HSE gives AlSi3C3N (space group No. 160) a net magnetization of 0.00 Bohr magnetons per atom.
HSE06+D3 predicts that BaAg2GeS4 (space group I-42m) has a net magnetization of 0.00 Bohr magnetons per atom.
r²SCAN predicts that Ag2InAlO4 (space group No. 164) (calculated at 600 K) has a lattice thermal conductivity along the a axis within a single 100 nm grain of 5.5 W/(m·K), a grain-interior phonon thermal conductivity parallel to b at 100 nm grain size of 5.5 W/(m·K) and a phonon thermal conductivity in the c direction inside one 100 nm grain of 5.0 W/(m·K).
r²SCAN gives La2MgSnN (space group No. 123) a reflectivity (450 nm) of 46 %, a reflectivity (550 nm) of 42 %, a reflectivity (633 nm) of 46 % and a reflectivity (650 nm) of 48 %.
r²SCAN predicts that BaMgB2O5 (space group No. 14) (calculated at 300 K) has a frequency below which phonons contribute 50% of κ_L of 45 1/cm and a frequency below which phonons contribute 90% of κ_L of 214 1/cm.
r2SCAN+rVV10 and r2SCAN predicts that CaAs2S4 (space group No. 1) has an electron Fröhlich coupling constant of 1.37, an electron polaron stabilization energy of 36 meV, a conduction-band polaron mass of 0.44 m_0 and an average energy of the polar longitudinal-optic modes of 26 meV.
r²SCAN gives NaAgTc2O8 (space group P-3m1) an energy separation between the two highest valence bands of 0.00 eV.
r²SCAN gives Zr4CuGa3 (space group No. 25) a C44 of 65.1 GPa, a C55 of 65.4 GPa and a C66 of 123 GPa.